Simulation summary

We ran r2SCAN meta-GGA on Sc2Se (P-3m1) and found that its net magnetic moment is 0.00 μB/formula unit. When cubic KReF₆ (No. 225) is calculated with DFT-LDA (remark: another spin order may be lower), the net magnetic moment is 2.0 μB/formula unit. When rhombohedral Tl₂BaTe₂ (No. 166) is calculated with r2SCAN+rVV10, the net magnetic moment is 0.00 μB/formula unit. When orthorhombic Hg₂ZnCl₄ (No. 62) is calculated with r2SCAN+rVV10, the net magnetic moment is 0.00 μB/formula unit. We ran r2SCAN meta-GGA on cubic CaMgSn (No. 216) and found that its net magnetic moment is 0.00 μB/formula unit. When tetragonal La₄NiN₄ (No. 139) is calculated with r2SCAN meta-GGA, the net magnetic moment is 0.00 μB/formula unit. We ran DFT (PBEsol) on tetragonal RhPt₂Hg₂Ga₂ (No. 139) and found that its net magnetic moment is 0.00 μB/formula unit. We ran r2SCAN+rVV10 on orthorhombic Pb₂Ga₂S₅ (No. 61) and found that its net magnetic moment is 0.00 μB/formula unit. When monoclinic IrVO₄ (No. 13) is calculated with r2SCAN meta-GGA, the net magnetic moment is 0.03 μB/formula unit. We ran r2SCAN meta-GGA on BaSr5Al20Si4 (P4/mmm) and found that its net magnetic moment is 0.00 μB/formula unit. We ran r2SCAN meta-GGA on monoclinic Ba₆Pt₅Te₁₆ (No. 12) and found that its net magnetic moment is 0.00 μB/formula unit. When LaMnSi2 (Cmcm) is calculated with r2SCAN+rVV10 (remark: other calculations of this phase find no net moment), the net magnetic moment is 2.02 μB/formula unit. When orthorhombic LaPdSn₃ (No. 65) is calculated with r2SCAN meta-GGA, the net magnetic moment is 0.00 μB/formula unit. When VFeP (Pnma) is calculated with r2SCAN meta-GGA, the net magnetic moment is 0.00 μB/formula unit. When orthorhombic CsCaCuF₆ (No. 74) is calculated with r2SCAN meta-GGA, the net magnetic moment is 0.00 μB/formula unit. When orthorhombic CdVO₃ (No. 63) is calculated with r2SCAN+rVV10 (remark: other calculations of this phase find no net moment), the net magnetic moment is 1.0 μB/formula unit. We ran HSE06 hybrid DFT on cubic CuBC₄N₄ (No. 215) and found that its net magnetic moment is 0.00 μB/formula unit. When YNi2B2C (I4/mmm) is calculated with revPBE, the net magnetic moment is 0.00 μB/formula unit. We ran r2SCAN meta-GGA on hexagonal MgWP₂ (No. 194) and found that its net magnetic moment is 0.00 μB/formula unit. We ran r2SCAN+rVV10 on Au2PbP2 (Cmcm) and found that its net magnetic moment is 0.00 μB/formula unit. When tetragonal Ba₃Mn₄Ge₁₆ (No. 139) is calculated with DFT (PBE) (remark: another spin order may be lower), the net magnetic moment is 8.49 μB/formula unit. When monoclinic Ca₆AuGa (No. 11) is calculated with r2SCAN meta-GGA, the net magnetic moment is 0.61 μB/formula unit. We ran r2SCANh on PbLu15W7TcO48 (P1) and found that its net magnetic moment is 0.00 μB/formula unit. When tetragonal NbWFe₂Co₈ (No. 115) is calculated with N12 (remark: another spin order may be lower), the net magnetic moment is 10.41 μB/formula unit.